## Pd2Pt2Au3 (C2/m)
r2SCAN meta-GGA results
Pd 4d projected DOS at the Fermi level (states/eV per Pd atom): 0.69
Pt 5d projected DOS at the Fermi level (states/eV per Pt atom): 1.11
Au 5d projected DOS at the Fermi level (states/eV per Au atom): 0.15

## Ir9NiTi2 (P4/mmm)
r2SCAN meta-GGA results
Ti 3d projected DOS at the Fermi level (states/eV per Ti atom): 0.37
Ni 3d projected DOS at the Fermi level (states/eV per Ni atom): 1.38
Ir 5d projected DOS at the Fermi level (states/eV per Ir atom): 0.84

## IrYCaO6 (P-31c)
r2SCAN meta-GGA results
Ca 3d projected DOS at the Fermi level (states/eV per Ca atom): 0.028
Y 4d projected DOS at the Fermi level (states/eV per Y atom): 0.047
Ir 5d projected DOS at the Fermi level (states/eV per Ir atom): 1.12
O 2p projected DOS at the Fermi level (states/eV per O atom): 0.35

## Zn12Ag3Cu (P4/mmm)
r2SCAN meta-GGA results
Cu 3d projected DOS at the Fermi level (states/eV per Cu atom): 0.075
Ag 4d projected DOS at the Fermi level (states/eV per Ag atom): 0.050
Zn 3d projected DOS at the Fermi level (states/eV per Zn atom): 0.006

## Zr2ScP (Cmcm)
r2SCAN meta-GGA results
Sc 3d projected DOS at the Fermi level (states/eV per Sc atom): 0.52
Zr 4d projected DOS at the Fermi level (states/eV per Zr atom): 0.67
P 3p projected DOS at the Fermi level (states/eV per P atom): 0.065

## GaIn4IrLa (P4/mmm)
r2SCAN meta-GGA results
Ga 4p projected DOS at the Fermi level (states/eV per Ga atom): 0.20

## ScLa2Si2 (Immm)
r2SCAN meta-GGA results
La 5d projected DOS at the Fermi level (states/eV per La atom): 0.68
La 4f projected DOS at the Fermi level (states/eV per La atom): 0.057
Sc 3d projected DOS at the Fermi level (states/eV per Sc atom): 0.65
Si 3p projected DOS at the Fermi level (states/eV per Si atom): 0.11

## CePt2In2 (P21/m)
r2SCAN meta-GGA results
Ce 5d projected DOS at the Fermi level (states/eV per Ce atom): 0.42
Ce 4f projected DOS at the Fermi level (states/eV per Ce atom): 1.66
Pt 5d projected DOS at the Fermi level (states/eV per Pt atom): 0.18
In 5s projected DOS at the Fermi level (states/eV per In atom): 0.035
In 5p projected DOS at the Fermi level (states/eV per In atom): 0.31

## AgCo6P4 (P-6m2)
r2SCAN meta-GGA results
Co 3d projected DOS at the Fermi level (states/eV per Co atom): 0.30
Ag 4d projected DOS at the Fermi level (states/eV per Ag atom): 0.029
P 3p projected DOS at the Fermi level (states/eV per P atom): 0.081

## Pd4Zr3 (R-3)
r2SCAN meta-GGA results
Zr 4d projected DOS at the Fermi level (states/eV per Zr atom): 0.78
Pd 4d projected DOS at the Fermi level (states/eV per Pd atom): 0.14

## Al18Ni3Co5 (Cm)
r2SCAN meta-GGA results
Co 3d projected DOS at the Fermi level (states/eV per Co atom): 0.35
Ni 3d projected DOS at the Fermi level (states/eV per Ni atom): 0.16
Al 3p projected DOS at the Fermi level (states/eV per Al atom): 0.11

## Mo8W3Ta (Cmmm)
r2SCAN meta-GGA results
Ta 5d projected DOS at the Fermi level (states/eV per Ta atom): 0.37
W 5d projected DOS at the Fermi level (states/eV per W atom): 0.35
Mo 4d projected DOS at the Fermi level (states/eV per Mo atom): 0.41